DFT results

formula, symmetry, case, functional, remark, net spin magnetisation per cell [Bohr magnetons], maximum local spin moment [Bohr magnetons]
Ga3Al3N4P2, P-4m2, "C substituting for P, 1 in 8", DFT (PBEsol), doubtful, 0.282, 0.048
Hf2Ti7MnNb2N12, Cm, near pair, HSE06 hybrid DFT, -, 8.162, 4.144
In7P3As4, R3, "germanium substituting for arsenic (site 2 of 2), 1 of 8 replaced", HSE06 hybrid DFT, doubtful, 0.250, 0.047
BaGaBO3F2, P63/m, "sodium substituting for barium, 1 of 6 replaced", r2SCAN meta-GGA, -, 1, 0.070
Ga6N3P2As, C222, "silicon substituting for phosphorus, 1 of 4 replaced", r2SCAN meta-GGA, -, 0.925, 0.177
LuO2, C2/m, "titanium substituting for lutetium, 1 of 8 replaced", r2SCAN meta-GGA, -, 1, 0.249
CoC6N6H8O2, C2/m, "neutral nitrogen vacancy (next to 1 C), periodic cell with 46 atoms", rVV10, -, 5, 2.577
spinel Mg2GeO4, -, "copper substituting for germanium, 25% Cu-doped", r2SCAN meta-GGA, -, 3, 1.102